Simulation summary

Formula & Symmetry & Functional & Result \\
\hline
Pt2In3 & C2/m & PET-OMat-S (machine-learned potential) & conventional cell volume (10 atoms) 208.4 Å³ \\
Li3SbS4 & Pmn2_1 & r2SCANh & conventional cell volume 349.6 Å³; number of atoms in the cell 16 \\
ScHoB4 & Immm & r2SCAN & conventional cell volume 132.2 Å³; number of formula units Z 2 \\
AlIn2Y2 & C2/m & r2SCAN & conventional cell volume 504.0 Å³; number of formula units Z 4; volume per atom 25.20 Å³ \\
Ta2HfMnO6 & P1 & PBE & conventional cell volume 118.3 Å³; number of formula units Z 1 \\
MoVCl6 & R-3 & r2SCAN+U & conventional cell volume (hexagonal axes, 24 atoms) 535.2 Å³ \\
AlCr2C MAX phase & P6_3/mmc & PBEsol & conventional cell volume 86.24 Å³; number of formula units Z 2 \\
In3BN4 & P3m1 & PBEsol & conventional cell volume 105.2 Å³; number of atoms in the cell 8 \\
TiCsF4 & P4/nmm & r2SCAN+U & conventional cell volume (Z = 4) 413.8 Å³ \\
Mg2La3YO8 & Amm2 & LDA & conventional cell volume 352.7 Å³; number of formula units Z 2; volume per atom 12.60 Å³ \\
AgCu2Co & P-6m2 & PET-OMat-S (machine-learned potential) & conventional cell volume (4 atoms) 53.02 Å³ \\
Co2GeS4 & I-42m & r2SCAN & conventional cell volume (14 atoms) 282.3 Å³ \\